{"formula": "hexagonal CsW3O9", "sg": "No. 191", "xc": "PBEsol", "unit-cell volume (13 atoms) [Å³]": 182.6}
{"formula": "tetragonal AgSr2CuO4", "sg": "No. 123", "xc": "r2SCAN", "unit-cell volume (8 atoms) [Å³]": 111.8}